MnCo<sub>8</sub>Pt<sub>2</sub>Pd [Amm2] | DFT-PBEsol | formation energy from the elements: 0.00 eV per atom